Calculated properties

Compound & Symmetry & Case & Method & Remark & Result & experiment \\
\hline
AlAs0.375P0.625/gallium arsenide heterostructure, (001) orientation, at the in-plane lattice constant of GaAs & - & - & HSE06 with spin–orbit coupling & - & CBM of GaAs relative to AlAs0.375P0.625 0.188 eV; VBM of AlAs0.375P0.625 relative to GaAs -0.779 eV; calculated band gap of AlAs0.375P0.625 1.90 eV; calculated band gap of GaAs 1.30 eV & - \\
Ca10(O2)(PO4)6 & P-3, no. 147 & at T = 300 K & r²SCAN & - & median mean free path Λ of thermal energy carriers 9.6 nm; median group speed of heat-conducting phonon modes 3.3 km/s; median lifetime of the phonons responsible for heat conduction 2.3 ps & - \\
Y-Mg-Ga compound Y5Mg4Ga & P4/mmm, no. 123 & - & r²SCAN & - & Bader volume averaged over Y sites 22.3 Å3; Bader volume averaged over Mg sites 30.1 Å3; Bader volume averaged over Ga sites 34.2 Å3 & - \\
strontium magnesium iron oxide Sr4MgFe3O12 & Im-3m, no. 229 & - & r2SCAN+U & - & rigidity modulus 90.9 GPa; modulus of elasticity in tension 225 GPa; ν 0.23; mass density 5.32 g cm⁻³; bulk modulus under hydrostatic loading 141 GPa; universal anisotropic index 0.04 & - \\
hcp Au & P6_3/mmc, no. 194 & - & r²SCAN & - & mean density of states in a window of roughly ±0.4 eV centred on EF 0.304 states/eV per atom & - \\
strontium yttrium plutonium oxide SrYPuO6 & P-31c, no. 163 & - & r²SCAN & - & spontaneous magnetization 0.081 T & - \\
Ba2CePtO6 & Fm-3m & - & HSE06 & - & calculated energy band gap 3.16 eV & - \\
beta-SrCN2 & - & at 6 GPa & PBEsol & without LO-TO splitting & highest phonon wavenumber at q = 0 (without LO–TO splitting) 2099 1/cm & - \\
BiCdS2Cl & Pnma, no. 62 & - & r²SCAN & - & Froehlich coupling parameter of the electron polaron 1.71; electron polaron binding energy Ep 48 meV; Fröhlich polaron coupling constant for holes 4.24; Eb (hole polaron) 125 meV; average LO phonon energy 28 meV & - \\
calcite-type VBO3 & - & at T = 300 K & r2SCAN+U & - & a-axis lattice thermal conductivity of a single 100 nm grain 21 W/(m K); lattice thermal conductivity along the b axis within a single 100 nm grain 21 W/(m K); lattice contribution to the thermal conductivity along c within one grain of size 100 nm 19 W/(m K) & - \\
Y2IrCu3Ga4 & P-4m2 & - & r²SCAN & - & formation enthalpy -0.56 eV per atom & - \\
ruthenium telluride RuTe2 & Pa-3, no. 205 & - & PET-OMat-S (machine-learned potential) & - & formation enthalpy -0.32 eV per atom & formation enthalpy = -179 kJ/mol (pyrite type, 298 K) \\